Calculated properties

At the EAM (force field) level, Co2Cu3 (space group R-3m, No. 166) shows a unit-cell volume (hexagonal axes) of 173.0 Å³ and a number of formula units Z of 3.
At the HSE06+D3 level, gamma-CuBr (space group F-43m) shows a conventional cell volume (Z = 4) of 177.8 Å³ and a volume per atom of 22.23 Å³.
At the PET-OMat-S (machine-learned potential) level, CoCuAl3 (space group P3m1, No. 156) shows a volume of the conventional unit cell (5 atoms) of 71.06 Å³ and a volume per atom of 14.21 Å³.
According to DFT (r2SCAN), VMo5 (space group Cmmm, No. 65) has a cell volume V of 182.6 Å³ and a number of atoms in the cell of 12.
At the DFT (r2SCAN) level, Li2ZnSiS4 (space group I-4, No. 82) shows a unit cell volume (Z = 2) of 309.6 Å³.
According to DFT (PBEsol), Y3PtZn2 (space group P-3m1, No. 164) has a volume of the unit cell (Z = 1) of 127.5 Å³ and a volume per atom of 21.25 Å³.
According to hybrid DFT (HSE06), CsRb3KNaAs2 (space group P3m1, No. 156) has a unit-cell volume of 318.6 Å³, a number of atoms in the cell of 8 and a volume per atom of 39.83 Å³.
At the HSE06+D3 level, InO(OH) (indium oxide hydroxide) (space group Pmn2_1, No. 31) shows a volume of the conventional unit cell (8 atoms) of 78.48 Å³.
According to PBE+D3(BJ), CaHF (calcium fluoride hydride) (space group F-43m, No. 216) has a cell volume V of 159.7 Å³ and a number of formula units Z of 4.
At the PET-OMat-S (machine-learned potential) level, Pb5S4Se (space group I4/mmm) shows a unit cell volume of 553.9 Å³ and a number of formula units Z of 2.
According to DFT (r2SCAN), BaSr3Sb2O (space group I4mm, No. 107) has a conventional cell volume (14 atoms) of 449.7 Å³.
At the PET-OMat-S (machine-learned potential) level, Fe2Pd8Sb (space group C2/m, No. 12) shows a cell volume V (22 atoms) of 338.3 Å³ and a volume per atom of 15.38 Å³.
According to PET-OMat-S (machine-learned potential), Pt2Si (diplatinum silicide) (space group P6_3/mmc, No. 194) has a unit cell volume (6 atoms) of 91.00 Å³.
According to DFT (r2SCAN), Ta3HfO8 (space group P2/c, No. 13) has a cell volume V (24 atoms) of 247.8 Å³.
According to r²SCAN+SOC, WRuN (space group C2/m, No. 12) has a cell volume V (12 atoms) of 137.9 Å³.
According to DFT (r2SCAN), YSc2AlN4 (space group P2/m) has a volume of the unit cell (8 atoms) of 92.91 Å³.
At the DFT (r2SCAN) level, Pb2SiTeSe3 (space group P21/m) shows a volume of the conventional unit cell (14 atoms) of 416.3 Å³.
According to r²SCAN+U, Ti6O11 (space group C2/m) has a conventional cell volume of 410.0 Å³ and a number of formula units Z of 2.
At the DFT (r2SCAN) level, NaLa2NS2 (space group P-3m1, No. 164) shows a unit cell volume of 136.5 Å³, a number of atoms in the cell of 6 and a volume per atom of 22.75 Å³.
According to DFT (PBEsol), K2MoAgBr6 (space group Fm-3m, No. 225) has a volume of the unit cell of 1203 Å³ and a number of formula units Z of 4.
According to HISS, Au2CuSn (space group R3m, No. 160) has a volume of the conventional unit cell (hexagonal axes, Z = 3) of 227.8 Å³.
According to DFT (r2SCAN), K3CeAc3O8 (space group R-3m, No. 166) has a volume of the conventional unit cell (hexagonal axes) of 932.4 Å³ and a number of formula units Z of 3.
At the PET-OMat-S (machine-learned potential) level, La2MnFeSi2 (space group P-4m2) shows a unit cell volume (6 atoms) of 123.9 Å³.
At the DFT (r2SCAN) level, YbCoGeH (space group P4/nmm, No. 129) shows a unit cell volume of 110.6 Å³, a number of formula units Z of 2 and a volume per atom of 13.83 Å³.
At the rev-vdW-DF2 level, HfSe3 (hafnium triselenide) (space group Cmcm, No. 63) shows a unit cell volume of 379.8 Å³ and a number of formula units Z of 4.
According to DFT (PBEsol), MgLu2TiO6 (space group R-3, No. 148) has a unit cell volume (hexagonal axes) of 341.1 Å³ and a number of atoms in the cell of 30.
According to DFT (PBEsol), InS (space group Pm-3m) has a conventional cell volume (Z = 1) of 39.66 Å³.
According to DFT-LDA, NiAs-type scandium monotelluride (space group P6_3/mmc, No. 194) has a conventional cell volume of 94.79 Å³, a number of atoms in the cell of 4 and a volume per atom of 23.70 Å³.
At the PET-MAD-S 1.6 (machine-learned potential) level, marcasite ferrous disulfide shows a unit cell volume of 80.79 Å³ and a number of atoms in the cell of 6.
According to DFT (r2SCAN), Gd3C2F (space group P-3m1, No. 164) has a volume of the unit cell of 103.6 Å³ and a number of atoms in the cell of 6.
At the PET-OMat (a learned potential that was trained on PBE), at its own relaxed structure and not DFT's level, rock salt strontium monosulfide shows a conventional cell volume of 222.7 Å³ and a number of atoms in the cell of 8.
At the OFR2 level, Na3OI (space group Pm-3m, No. 221) shows a cell volume (5 atoms) of 99.51 Å³ and a volume per atom of 19.90 Å³.